tetragonal ordered Zr$_{0.5}$Ti$_{0.5}$N (100) (P4/mmm), terminated by a half-occupied layer of ZrN over TiN by r²SCAN → vertical relaxation of surface zirconium (negative towards the centre of the slab) -0.18 angstrom, vertical relaxation of surface nitrogen (negative towards the centre of the slab) -0.14 angstrom
orthorhombic Al$_2$GaZn$_5$ (Pbam) by r²SCAN → R(450 nm) 85 %, R(550 nm) 78 %, R(633 nm) 78 %, R(650 nm) 80 %
Fr2RbRuF6 (Fm-3m) by r²SCAN → ΔE$_{hull}$ 0.0 meV per atom, ρ$_{calc}$ 6.04 g/cc, spin-orbit-corrected formation energy per atom -2.609 eV per atom
tetragonal Zr$_4$Mg$_5$ (I4/mmm) by MACE-MPA-0 (machine-learned potential) → formation energy per atom 0.01 eV per atom